Calculated properties

Crystal, Space group, Functional, Remark, Result
rhombohedral magnesium indium titanium oxide (MgIn2TiO6), "R3, no. 146", DFT-r2SCAN, without LO-TO splitting, highest phonon wavenumber at q = 0 (without LO–TO splitting) 677 cm-1
orthorhombic sulfur dioxide, "Aea2, no. 41", PBEsol+D3(BJ), -, CBM effective mass 3.12 m_0